Calculated properties

Formula, Symmetry, Functional, Magnetic hardness parameter, Bound on the energy product [kJ/m³], Spin magnetisation [T]
CoNi₂AuN, "P4/mmm, no. 123", r²SCAN+SOC, 3.13, 49, 0.50
BaCo12B6, R-3m, r²SCAN+SOC, 1.30, 72, 0.60